[DFT (PBEsol)] NaIrS2 (space group P3m1, no. 156): cell volume V = 77.07 Å³, number of atoms in the cell = 4, volume per atom = 19.27 Å³
[r2SCAN meta-GGA] CoPtMn2 (space group I-4m2): volume of the conventional unit cell = 113.0 Å³, number of atoms in the cell = 8
[r2SCAN meta-GGA] Pb(OH)I (space group Pnma, no. 62): unit cell volume = 353.8 Å³, number of atoms in the cell = 16, volume per atom = 22.11 Å³
[DFT-LDA] CaIrP (space group P-6m2, no. 187): conventional cell volume = 56.39 Å³, number of formula units Z = 1, volume per atom = 18.80 Å³
[rSCAN] ordered SrZr0.5Ti0.5O3 (space group P4mm, no. 99): volume of the unit cell = 132.0 Å³, number of atoms in the cell = 10
[r2SCAN meta-GGA] MnB (space group I4_1/amd, no. 141): conventional cell volume = 134.2 Å³, number of formula units Z = 8, volume per atom = 8.390 Å³
[r2SCAN meta-GGA] BaMgOPo (space group P6_3mc, no. 186): cell volume (8 atoms) = 228.6 Å³, volume per atom = 28.58 Å³
[DFT (PBEsol)] Fe2AgMg3 (space group P4/mmm, no. 123): unit cell volume (6 atoms) = 93.62 Å³
[PET-OMAD-S (machine-learned potential)] YInSe2 (space group R-3m): volume of the conventional unit cell (hexagonal axes, Z = 3) = 326.8 Å³
[PBE+U] Li2MnNiF7 (space group Imma): unit cell volume (Z = 4) = 524.9 Å³
[DFT (PBEsol)] OsIn2 (space group Fddd, no. 70): cell volume = 433.4 Å³, number of formula units Z = 8
[PET-MAD-S 1.6 (machine-learned potential)] In3B2As5 (space group I-4m2, no. 119): unit-cell volume (Z = 2) = 434.7 Å³
[r2SCAN meta-GGA] Cu2PdBr6 (space group P-3, no. 147): cell volume (9 atoms) = 244.4 Å³
[HSE06 hybrid DFT] TaNb3Cr3 (space group P6mm, no. 183): volume of the unit cell = 106.6 Å³, number of atoms in the cell = 7, volume per atom = 15.23 Å³
[DFT-LDA] TiNb4 (space group R-3m): unit cell volume (hexagonal axes, Z = 3) = 256.6 Å³
[DFT-LDA] Sr2HfPbO6 (space group Amm2, no. 38): unit-cell volume (Z = 2) = 282.3 Å³
[DFT (PBE)] PtNi2Cu4 (space group R3m): volume of the unit cell (hexagonal axes, 21 atoms) = 259.7 Å³
[HSE06+D3] LuTaO4 (space group I4_1/a, no. 88): unit cell volume = 277.9 Å³, number of atoms in the cell = 24
[PET-OMat-S (machine-learned potential)] MoCuNi2 (space group I4/mmm, no. 139): conventional cell volume = 97.16 Å³, number of formula units Z = 2, volume per atom = 12.14 Å³
[rVV10] epsilon-Ti2N (space group P42/mnm): conventional cell volume (6 atoms) = 75.45 Å³
[r2SCAN meta-GGA] CaNi2O3(O2) (space group Pmmn, no. 59): cell volume V = 204.0 Å³, number of atoms in the cell = 16
[DFT (PBE)] Na3LiBrCl3 (space group R3m, no. 160): cell volume V (hexagonal axes) = 698.5 Å³, number of formula units Z = 3, volume per atom = 29.10 Å³
[DFT (PBE)] V4P2O (space group P-6m2): unit cell volume = 92.30 Å³, number of formula units Z = 1
[MS2] NiSi (space group Pmmn, no. 59): unit cell volume (Z = 2) = 45.05 Å³
[SevenNet-0 (machine-learned potential)] SrLaPS (space group R3m, no. 160): unit cell volume (hexagonal axes) = 338.7 Å³, number of atoms in the cell = 12
[r2SCAN+rVV10] Ti2SiS5 (space group C2/m, no. 12): volume of the unit cell = 1216 Å³, number of atoms in the cell = 64
[DFT (PBEsol)] Cu2Ge (space group Fm-3m, no. 225): volume of the unit cell (12 atoms) = 175.6 Å³, volume per atom = 14.63 Å³
[PET-OMat-S (machine-learned potential)] Nb2CrSi6 (space group C222, no. 21): unit cell volume (Z = 2) = 250.1 Å³, volume per atom = 13.90 Å³
[r2SCAN meta-GGA] MgZn5S3Se3 (space group P3m1, no. 156): unit cell volume = 260.2 Å³, number of formula units Z = 1
[PET-MAD-S 1.6+D3(BJ) (machine-learned potential)] WMoS4 (space group Pmma, no. 51): cell volume V = 214.3 Å³, number of formula units Z = 2
[DFT (PBE)] Na (space group Im-3m, no. 229): unit cell volume (2 atoms) = 74.09 Å³
[PET-OMat-S (machine-learned potential)] Hf2ZrGeO8 (space group Cmmm, no. 65): cell volume V (Z = 2) = 289.0 Å³